Computed values

We ran r²SCAN+U on AlCrLi2O4 (P2/c, No. 13) and found that its largest site-resolved magnetic moment is 2.41 μB, its μ0M is 0.00 T and its energetic preference for ferromagnetism over the lowest-lying alternative ordering is -43 meV per magnetic atom. We ran r2SCAN on dicalcium hexaborate (Ca2B6O11) (P2_1/c, No. 14) and found that its electronic contribution to the dielectric constant is 2.75, its frequency of the softest optical mode at the Brillouin-zone center is 86 cm^-1 and its ω_max(Γ) with LO–TO splitting is 1474 cm^-1.